Computed values

trigonal La3O4 in P-3m1 by r2SCAN meta-GGA => magnetic moment per formula unit 0.1 μB
monoclinic CoMn5Se12 in C2/m by r2SCAN+rVV10 => magnetic moment per formula unit 14.4 μB
tetragonal Th2NiC2 in I4/mmm by r2SCAN meta-GGA => magnetic moment per formula unit 0.00 μB
orthorhombic MnFeCo2Pb2 in Pmc2_1 by DFT (PBEsol) (remark: another spin order may be lower) => magnetic moment per formula unit 7.90 μB
rhombohedral RbClF2 in R-3m by r2SCAN meta-GGA => magnetic moment per formula unit 0.00 μB
rhombohedral VPbO2 in R-3m by r2SCAN+SOC (remark: another spin order may be lower) => magnetic moment per formula unit 1.81 μB
Y4O3I4 in Pmm2 by rev-vdW-DF2 => magnetic moment per formula unit 0.00 μB
monoclinic V2FeS4 in C2/m by BLYP (remark: other calculations of this phase find no net moment) => magnetic moment per formula unit 3.11 μB
trigonal Cd2SeS in P3m1 by HSE06 hybrid DFT => magnetic moment per formula unit 0.00 μB
orthorhombic Ca4SnSe2S3 in Cmcm by r2SCAN meta-GGA => magnetic moment per formula unit 0.00 μB
cubic Hf2TcZn in Fm-3m by r2SCAN meta-GGA => magnetic moment per formula unit 0.00 μB
NaHgMnF6 in P21 by r2SCAN+U+rVV10 (remark: the magnetic order is undecided) => magnetic moment per formula unit 4.00 μB